Calculated properties

| Crystal | Symmetry | Method | Unit cell volume (8 atoms) [Å³] |
|---|---|---|---|
| HfPd2Zn | Pmmn | r²SCAN | 126.5 |